Simulation summary

According to DD-r2SCANH, SrCaTi2O6 (P4/mmm, No. 123) (superlattice, 2/2 stacking) has a calculated E_gap of 3.59 eV. At the HSE06 level, Ba2AuZn2Sb3 (P6_3/mmc, No. 194) (pressure: 0.5 GPa) shows a calculated E_gap of 0.00 eV. According to v2-sregTM, HgMg3Te4 (Amm2) (-2% uniaxial strain along [001]) has a calculated E_gap of 1.25 eV. According to PBEsol+DMFT, MnRh2Ga (Fm-3m, No. 225) has a calculated E_gap of 0.00 eV. According to HSE06, PbSi7C2Ge6 (Imm2, No. 44) has a calculated E_gap of 0.00 eV. At the r²SCAN level, Mg3SnSi2O8 (C2/m, No. 12) shows a calculated E_gap of 2.50 eV. According to HSE06, C5H4BrCl2CuN (C2/c, No. 15) has a calculated E_gap of 3.11 eV. According to r2SCAN+rVV10, Cu2CdSnSe3S (Cm) has a calculated E_gap of 0.07 eV. According to MS-PBEl, Ca2HfZrAs4 (P2/m) (on the lattice of Ca2HfZrP4) has a calculated E_gap of 0.00 eV. At the HSE06 level, SrGa2P2 (R-3m) shows a calculated E_gap of 0.53 eV. At the r²SCAN level, MgZrIrIn (F-43m, No. 216) shows a calculated E_gap of 0.89 eV.